According to DFT-r2SCAN, GaGe2O5 (C2) has a net moment per formula unit of 0.00 μB.
At the r²SCAN+U level, BaMn6O12 (C2/m) shows a net moment per formula unit of 0.00 μB.